Compound  Symmetry  Functional  Result
CrPS4  P-1  r²SCAN+rVV10  field gradient Vzz (Cr) 0.82 ×10²¹ V/m²; field gradient's asymmetry (Cr) 0.22; quadrupole coupling size (Cr) 2.96 MHz; highest NQR line (Cr) 1.49 MHz; field gradient Vzz (P) -3.27 ×10²¹ V/m²; field gradient's asymmetry (P) 0.42
Zr4BiAsP2  P-6m2, No. 187  r²SCAN  field gradient Vzz (Bi) -15.2 ×10²¹ V/m²; field gradient's asymmetry (Bi) 0.00; quadrupole coupling size (Bi) 155 MHz; highest NQR line (Bi) 25.9 MHz; field gradient Vzz (As) -1.74 ×10²¹ V/m²; field gradient's asymmetry (As) 0.00
C7H8O3S  P212121  r²SCAN+rVV10  field gradient Vzz (S) 16.7 ×10²¹ V/m²; field gradient's asymmetry (S) 0.72; quadrupole coupling size (S) 28.0 MHz; highest NQR line (S) 15.2 MHz
Zr2Ni9Cu  P4/mmm  r²SCAN  field gradient Vzz (Cu) 0.44 ×10²¹ V/m²; field gradient's asymmetry (Cu) 0.00; quadrupole coupling size (Cu) 2.35 MHz; highest NQR line (Cu) 1.17 MHz
V4WRh  C2/m  r²SCAN  field gradient Vzz (W) 21.0 ×10²¹ V/m²; field gradient's asymmetry (W) 0.28; field gradient Vzz (Rh) 9.02 ×10²¹ V/m²; field gradient's asymmetry (Rh) 0.25
FrLiMnS2  I-4m2, No. 119  r²SCAN+rVV10  field gradient Vzz (Fr) -10.3 ×10²¹ V/m²; field gradient's asymmetry (Fr) 0.00; field gradient Vzz (Li) 0.021 ×10²¹ V/m²; field gradient's asymmetry (Li) 0.01; quadrupole coupling size (Li) 0.020 MHz; highest NQR line (Li) 0.010 MHz
CsCdCrCl6  P312, No. 149  r²SCAN+U+rVV10  field gradient Vzz (Cr) 0.00 ×10²¹ V/m²; field gradient Vzz (Cl) 10.1 ×10²¹ V/m²; field gradient's asymmetry (Cl) 1; quadrupole coupling size (Cl) 20.0 MHz; highest NQR line (Cl) 11.5 MHz
CoPtGe2  P21/m  r²SCAN  field gradient Vzz (Co) -0.71 ×10²¹ V/m²; field gradient's asymmetry (Co) 0.67; quadrupole coupling size (Co) 7.22 MHz; highest NQR line (Co) 1.47 MHz
brannerite-type MnV2O6  C2/m  r²SCAN+U  field gradient Vzz (Mn) -4.83 ×10²¹ V/m²; field gradient's asymmetry (Mn) 0.96; quadrupole coupling size (Mn) 38.5 MHz; highest NQR line (Mn) 10.3 MHz; field gradient Vzz (V) 5.15 ×10²¹ V/m²; field gradient's asymmetry (V) 0.33
SrYCr2O8  F222, No. 22  r²SCAN+U  field gradient Vzz (Sr) -0.73 ×10²¹ V/m²; field gradient's asymmetry (Sr) 0.73; quadrupole coupling size (Sr) 5.41 MHz; highest NQR line (Sr) 0.861 MHz; field gradient Vzz (Y) 4.84 ×10²¹ V/m²; field gradient's asymmetry (Y) 0.03
Rb2USe3S  Immm  r²SCAN+rVV10  field gradient Vzz (Rb) -0.22 ×10²¹ V/m²; field gradient's asymmetry (Rb) 0.01; quadrupole coupling size (Rb) 0.714 MHz; highest NQR line (Rb) 0.357 MHz; field gradient Vzz (S) 2.17 ×10²¹ V/m²; field gradient's asymmetry (S) 0.45
Cs2KNaTe2  Ibam, No. 72  r²SCAN+rVV10  field gradient Vzz (Cs) 3.98 ×10²¹ V/m²; field gradient's asymmetry (Cs) 0.29; quadrupole coupling size (Cs) 0.330 MHz; highest NQR line (Cs) 0.070 MHz; field gradient Vzz (K) -1.04 ×10²¹ V/m²; field gradient's asymmetry (K) 0.02